1. GaAs doped with carbon to 10^19.25 atoms/cm³ and grown at a temperature of 725 °C (anion share 0): VASP (PBEsol with hybrid band edges) log₁₀ of the free-hole density nh in cm⁻³ 18.72, acceptor transition level relative to the VBM 0.0205 eV, log10 of the compensating charge density in cm⁻³ 18.62, solute supersaturation Δμ 1.33 eV
2. GaAs grown at 900 °C (anion share 0.65) with Zn at a doping level of 10^20.45 cm⁻³: VASP (PBEsol with hybrid band edges) log₁₀ of the free-hole density nh in cm⁻³ 20.22, log₁₀(solubility/cm⁻³) 20.34, solute supersaturation Δμ 0.0276 eV
3. SnS, doped with 10^18.75 cm⁻³ Na, grown at 500 °C with anion share 1: VASP (PBEsol with hybrid band edges) log₁₀ of the free-hole density nh in cm⁻³ 19.33, acceptor transition level relative to the VBM 0.00140 eV, log10 of the compensating charge density in cm⁻³ 12.5, solute supersaturation Δμ -0.413 eV
4. GaAs grown at 500 °C (anion share 0.65) with Be at a doping level of 10^17.3 cm⁻³: our DFT code (r2SCAN) log₁₀ of the free-hole density nh in cm⁻³ 17.27, acceptor transition level relative to the VBM 0.0202 eV, solute supersaturation Δμ -0.958 eV